Crystal & Symmetry & Theory & Result \\
\hline
CoCrS3 & P21/m & r2SCAN meta-GGA & shear modulus 48.4 GPa; modulus of elasticity in tension 120 GPa; Poisson's coefficient ν 0.24; crystallographic density D$_x$ 4.22 g/cm^3; inverse volume compressibility 72.7 GPa; universal anisotropy index A^U 0.85 \\
Rb$_3$W$_2$O$_8$ & C2/c, #15 & r2SCAN meta-GGA & shear modulus 9 GPa; modulus of elasticity in tension 23 GPa \\
ScTi$_6$Sn$_4$ & R$\bar{3}$m, #166 & r2SCAN meta-GGA & shear modulus 51.4 GPa; modulus of elasticity in tension 132 GPa; Poisson's coefficient ν 0.28; crystallographic density D$_x$ 6.17 g/cm^3; inverse volume compressibility 101 GPa; universal anisotropy index A^U 0.89 \\
Ta$_4$FeGa & P4/mcc, #124 & r2SCAN meta-GGA & shear modulus 117 GPa; modulus of elasticity in tension 295 GPa \\
NaCaIrH$_6$ & F$\bar{4}$3m, #216 & r2SCAN meta-GGA & shear modulus 32.4 GPa; modulus of elasticity in tension 79.0 GPa; Poisson's coefficient ν 0.22; crystallographic density D$_x$ 4.70 g/cm^3; inverse volume compressibility 47.1 GPa; universal anisotropy index A^U 0.01 \\
Sr3CaMn2O5S2 & I-4m2 & r2SCAN meta-GGA & shear modulus 33.8 GPa; modulus of elasticity in tension 90.5 GPa; Poisson's coefficient ν 0.34; crystallographic density D$_x$ 4.30 g/cm^3; inverse volume compressibility 91.7 GPa; universal anisotropy index A^U 3.4 \\
AgC2O2 & P21/c & r2SCAN+rVV10 & shear modulus 11.7 GPa; modulus of elasticity in tension 32.3 GPa; Poisson's coefficient ν 0.37; crystallographic density D$_x$ 4.61 g/cm^3; inverse volume compressibility 41.3 GPa; universal anisotropy index A^U 1.1 \\
Co$_2$PdPtSi$_2$ & P4mm, #99 & r2SCAN meta-GGA & shear modulus 62.3 GPa; modulus of elasticity in tension 170 GPa; Poisson's coefficient ν 0.37; crystallographic density D$_x$ 10.5 g/cm^3; inverse volume compressibility 211 GPa \\
Ag$_2$TiTeO$_6$ & R3, #146 & r2SCAN+rVV10 & shear modulus 16 GPa; modulus of elasticity in tension 46 GPa \\
EuZn$_2$P$_2$ & P$\bar{3}$m1, #164 & r2SCAN meta-GGA & shear modulus 46.9 GPa; modulus of elasticity in tension 116 GPa; Poisson's coefficient ν 0.23; crystallographic density D$_x$ 5.82 g/cm^3; inverse volume compressibility 71.5 GPa; universal anisotropy index A^U 0.25 \\
NaCl-type TbSe & - & r2SCAN meta-GGA & shear modulus 35.3 GPa; modulus of elasticity in tension 93.5 GPa; Poisson's coefficient ν 0.32; crystallographic density D$_x$ 8.25 g/cm^3; inverse volume compressibility 87.9 GPa; universal anisotropy index A^U 5.6 \\
K$_2$B$_4$O$_7$ & P$\bar{1}$, #2 & r2SCAN meta-GGA & shear modulus 24.8 GPa; modulus of elasticity in tension 63.3 GPa; Poisson's coefficient ν 0.28; crystallographic density D$_x$ 2.50 g/cm^3; inverse volume compressibility 46.2 GPa; universal anisotropy index A^U 1.5 \\
Lu2AgHg & Fm-3m & r2SCAN+rVV10 & shear modulus 32 GPa; modulus of elasticity in tension 86 GPa \\
PaMn$_2$Ga$_2$ & I4/mmm, #139 & r2SCAN meta-GGA & shear modulus 57 GPa; modulus of elasticity in tension 142 GPa \\
Zr$_2$Pd$_9$Au & P4/mmm, #123 & r2SCAN meta-GGA & shear modulus 70.2 GPa; modulus of elasticity in tension 186 GPa; Poisson's coefficient ν 0.32; crystallographic density D$_x$ 11.6 g/cm^3; inverse volume compressibility 177 GPa; universal anisotropy index A^U 0.49 \\
La$_2$YAg & I4/mmm, #139 & r2SCAN meta-GGA & shear modulus 20.8 GPa; modulus of elasticity in tension 52.5 GPa; Poisson's coefficient ν 0.26; crystallographic density D$_x$ 6.39 g/cm^3; inverse volume compressibility 36.6 GPa; universal anisotropy index A^U 0.26 \\
RbCdGeAs$_2$ & P$\bar{1}$, #2 & r2SCAN+rVV10 & shear modulus 18.4 GPa; modulus of elasticity in tension 45.6 GPa; Poisson's coefficient ν 0.24; crystallographic density D$_x$ 5.12 g/cm^3; inverse volume compressibility 27.0 GPa; universal anisotropy index A^U 0.87 \\
Pd2PtAgAu4 & P4/mmm & r2SCAN meta-GGA & shear modulus 35.6 GPa; modulus of elasticity in tension 99.6 GPa; Poisson's coefficient ν 0.40; crystallographic density D$_x$ 16.4 g/cm^3; inverse volume compressibility 166 GPa; universal anisotropy index A^U 1.4 \\
LaTaNbGe$_2$ & I$\bar{4}$m2, #119 & r2SCAN meta-GGA & shear modulus 55.8 GPa; modulus of elasticity in tension 145 GPa; Poisson's coefficient ν 0.30; crystallographic density D$_x$ 8.91 g/cm^3; inverse volume compressibility 122 GPa; universal anisotropy index A^U 4.8 \\
C6H13ClN2 & Cmc21 & r2SCAN+rVV10 & shear modulus 6.5 GPa; modulus of elasticity in tension 16.9 GPa; Poisson's coefficient ν 0.30; crystallographic density D$_x$ 1.41 g/cm^3; inverse volume compressibility 13.2 GPa; universal anisotropy index A^U 0.82 \\
SrFeAl$_4$ & Pmma, #51 & r2SCAN meta-GGA & shear modulus 46.0 GPa; modulus of elasticity in tension 109 GPa; Poisson's coefficient ν 0.18; crystallographic density D$_x$ 3.59 g/cm^3; inverse volume compressibility 54.7 GPa; universal anisotropy index A^U 0.94 \\
AgZn$_3$Al$_4$ & C2/m, #12 & r2SCAN meta-GGA & shear modulus 26.4 GPa; modulus of elasticity in tension 72.3 GPa; Poisson's coefficient ν 0.37; crystallographic density D$_x$ 5.50 g/cm^3; inverse volume compressibility 90.5 GPa; universal anisotropy index A^U 0.86 \\
VFe2Ni9 & P4/mmm & r2SCAN meta-GGA & shear modulus 110 GPa; modulus of elasticity in tension 284 GPa; Poisson's coefficient ν 0.29; crystallographic density D$_x$ 8.80 g/cm^3; inverse volume compressibility 221 GPa; universal anisotropy index A^U 0.70 \\
La$_2$CoIrO$_6$ & P2$_1$/c, #14 & r2SCAN+U & shear modulus 43.3 GPa; modulus of elasticity in tension 120 GPa; Poisson's coefficient ν 0.38; crystallographic density D$_x$ 8.25 g/cm^3; inverse volume compressibility 170 GPa; universal anisotropy index A^U 0.94 \\
YInS$_3$ & P2$_1$/m, #11 & r2SCAN meta-GGA & shear modulus 16 GPa; modulus of elasticity in tension 42 GPa \\
ScMgB$_4$ & P6/mmm, #191 & r2SCAN meta-GGA & shear modulus 147 GPa; modulus of elasticity in tension 343 GPa \\
CdFe$_4$V$_2$O$_{12}$ & R3m, #160 & r2SCAN+U & shear modulus 40 GPa; modulus of elasticity in tension 111 GPa \\
BaIn$_2$ & Imma, #74 & r2SCAN meta-GGA & shear modulus 25 GPa; modulus of elasticity in tension 60 GPa \\
LaY$_2$Co$_2$B$_2$N$_3$ & I4/mmm, #139 & r2SCAN meta-GGA & shear modulus 94.1 GPa; modulus of elasticity in tension 240 GPa; Poisson's coefficient ν 0.28; crystallographic density D$_x$ 6.51 g/cm^3; inverse volume compressibility 178 GPa; universal anisotropy index A^U 0.11 \\
Cd$_2$Ga$_2$Se$_5$ & P2$_1$, #4 & r2SCAN+rVV10 & shear modulus 20 GPa; modulus of elasticity in tension 50 GPa \\
Y$_2$Co$_2$Sn$_2$C & C2/m, #12 & r2SCAN meta-GGA & shear modulus 40.1 GPa; modulus of elasticity in tension 107 GPa; Poisson's coefficient ν 0.33; crystallographic density D$_x$ 6.95 g/cm^3; inverse volume compressibility 103 GPa; universal anisotropy index A^U 0.48 \\
KLiO & Cmce & r2SCAN meta-GGA & shear modulus 14.8 GPa; modulus of elasticity in tension 39.6 GPa; Poisson's coefficient ν 0.33; crystallographic density D$_x$ 2.36 g/cm^3; inverse volume compressibility 35.3 GPa; universal anisotropy index A^U 24 \\